In3Zr2Hf (#65) by r²SCAN => In 5p orbital occupancy per atom 2.3, occupied In 5p band centre relative to EF -2.92 eV
UEu2SrO6 (#14) by r²SCAN => U 5f orbital occupancy per atom 2.6, occupied U 5f band centre relative to EF -2.34 eV, O 2p orbital occupancy per atom 4.8, occupied O 2p band centre relative to EF -3.80 eV
C10H18CaCl2F2N2O4 (#4) by r²SCAN+rVV10 => H 1s orbital occupancy per atom 0.6, centre of gravity of the occupied H 1s states with respect to the top of the valence band -5.02 eV, Cl 3p orbital occupancy per atom 5.7, centre of gravity of the occupied Cl 3p states with respect to the top of the valence band -0.72 eV, F 2p orbital occupancy per atom 5.2, centre of gravity of the occupied F 2p states with respect to the top of the valence band -6.39 eV
AuCu3-type Sn3U by r²SCAN => U 6d orbital occupancy per atom 2.8, occupied U 6d band centre relative to EF -3.47 eV, U 5f orbital occupancy per atom 3.1, occupied U 5f band centre relative to EF -0.99 eV, Sn 5s orbital occupancy per atom 1.4, occupied Sn 5s band centre relative to EF -7.27 eV
Bi2Ti3(PO4)6 (R3) by r²SCAN => P 3p orbital occupancy per atom 1.0, centre of gravity of the occupied P 3p states with respect to the top of the valence band -5.09 eV, O 2p orbital occupancy per atom 5.0, centre of gravity of the occupied O 2p states with respect to the top of the valence band -2.86 eV
CeThS4 (P4/mmm) by r²SCAN => Ce 5d orbital occupancy per atom 2.0, Ce 4f orbital occupancy per atom 1.1, centre of gravity of the occupied Ce 4f states with respect to the top of the valence band -0.84 eV, Th 6d orbital occupancy per atom 2.2, Th 5f orbital occupancy per atom 0.7, centre of gravity of the occupied Th 5f states with respect to the top of the valence band -1.31 eV
Rh6EuSi4 (#187) by r²SCAN => Si 3p orbital occupancy per atom 2.6, occupied Si 3p band centre relative to EF -4.25 eV
ZnAg7Ca2 (#115) by r²SCAN => Ag 4d orbital occupancy per atom 9.9, occupied Ag 4d band centre relative to EF -4.94 eV, Zn 3d orbital occupancy per atom 10, occupied Zn 3d band centre relative to EF -7.46 eV
Cs6MnTe4 (P63mc) by r²SCAN+rVV10 => Te 5p orbital occupancy per atom 5.3, centre of gravity of the occupied Te 5p states with respect to the top of the valence band -0.93 eV
Ru3Mo2V4 (#164) by r²SCAN => V 3d orbital occupancy per atom 3.8, occupied V 3d band centre relative to EF -2.33 eV, Mo 4d orbital occupancy per atom 5.4, occupied Mo 4d band centre relative to EF -2.58 eV, Ru 4d orbital occupancy per atom 7.2, occupied Ru 4d band centre relative to EF -3.24 eV
MoW2Te4Se2 (#187) by r²SCAN+rVV10 => W 5d orbital occupancy per atom 5.2, centre of gravity of the occupied W 5d states with respect to the top of the valence band -2.45 eV, Mo 4d orbital occupancy per atom 5.2, centre of gravity of the occupied Mo 4d states with respect to the top of the valence band -3.25 eV, Te 5s orbital occupancy per atom 1.8, centre of gravity of the occupied Te 5s states with respect to the top of the valence band -11.40 eV
BeNa2S2 (#72) by r²SCAN => S 3p orbital occupancy per atom 5.0, centre of gravity of the occupied S 3p states with respect to the top of the valence band -1.67 eV
FeCa2O4 (#139) by r²SCAN+U => Fe 3d orbital occupancy per atom 5.6, occupied Fe 3d band centre relative to EF -6.45 eV, O 2p orbital occupancy per atom 5.2, occupied O 2p band centre relative to EF -3.06 eV
MoVTaO6 (#163) by r²SCAN+U => O 2p orbital occupancy per atom 4.9, occupied O 2p band centre relative to EF -4.41 eV
Al4Au3AgBa2 (#115) by r²SCAN => Ba 5p orbital occupancy per atom 6.0, occupied Ba 5p band centre relative to EF -13.35 eV, Ag 4d orbital occupancy per atom 9.8, occupied Ag 4d band centre relative to EF -5.41 eV, Au 5d orbital occupancy per atom 9.6, occupied Au 5d band centre relative to EF -5.11 eV
GaCuCoSc (#216) by r²SCAN => Ga 4s orbital occupancy per atom 1.2, occupied Ga 4s band centre relative to EF -7.21 eV, Ga 4p orbital occupancy per atom 2.9, occupied Ga 4p band centre relative to EF -3.15 eV
TiTa2Cr (P4/mmm) by r²SCAN => Ti 3d orbital occupancy per atom 2.9, occupied Ti 3d band centre relative to EF -1.25 eV, Ta 5d orbital occupancy per atom 4.0, occupied Ta 5d band centre relative to EF -1.93 eV, Cr 3d orbital occupancy per atom 5.2, occupied Cr 3d band centre relative to EF -1.57 eV
Sr5As3 (P63/mcm) by r²SCAN+rVV10 => As 4s orbital occupancy per atom 1.8, occupied As 4s band centre relative to EF -10.31 eV, As 4p orbital occupancy per atom 4.9, occupied As 4p band centre relative to EF -2.27 eV
Ti2ZrMgN (#123) by r²SCAN => Zr 4d orbital occupancy per atom 3.3, occupied Zr 4d band centre relative to EF -1.80 eV, Ti 3d orbital occupancy per atom 2.8, occupied Ti 3d band centre relative to EF -1.62 eV, N 2p orbital occupancy per atom 4.2, occupied N 2p band centre relative to EF -5.10 eV
AmNa3F6 (#14) by r²SCAN => Am 6d orbital occupancy per atom 1.0, centre of gravity of the occupied Am 6d states with respect to the top of the valence band -5.40 eV, Am 5f orbital occupancy per atom 6.2, centre of gravity of the occupied Am 5f states with respect to the top of the valence band -0.51 eV, F 2p orbital occupancy per atom 5.6, centre of gravity of the occupied F 2p states with respect to the top of the valence band -4.78 eV
NaPbYF6 (P42nm) by r²SCAN => F 2p orbital occupancy per atom 5.6, centre of gravity of the occupied F 2p states with respect to the top of the valence band -2.44 eV
YTlRb2F6 (#14) by r²SCAN => Y 4d orbital occupancy per atom 1.0, centre of gravity of the occupied Y 4d states with respect to the top of the valence band -2.83 eV, F 2p orbital occupancy per atom 5.7, centre of gravity of the occupied F 2p states with respect to the top of the valence band -2.27 eV
ScBi2Rb3S6 (#12) by r²SCAN+rVV10 => S 3p orbital occupancy per atom 4.9, centre of gravity of the occupied S 3p states with respect to the top of the valence band -1.87 eV
AlRu2Ge (#51) by r²SCAN => Ru 4d orbital occupancy per atom 7.6, occupied Ru 4d band centre relative to EF -2.34 eV, Al 3p orbital occupancy per atom 2.0, occupied Al 3p band centre relative to EF -3.99 eV, Ge 4s orbital occupancy per atom 1.2, occupied Ge 4s band centre relative to EF -9.85 eV